DFT results

Q: What does r²SCAN give for Zn₅Ga₁₆Sn₃SbAs₂₃ (P1, no. 1)?
A: The formation energy is -0.36 eV/atom.

Q: What does r2SCAN+rVV10 and r2SCAN give for MgIn₂Te₂Se₂ (C2, no. 5)?
A: The conduction-band Fröhlich electron–phonon coupling constant is 0.466, the stabilisation energy of the electron polaron is 11 meV, the electron effective mass including polaronic renormalisation is 0.20 m₀, the dimensionless Fröhlich hole–phonon coupling constant is 0.859, the polaron binding energy for holes is 21 meV and the effective mass of the hole polaron is 0.44 m₀.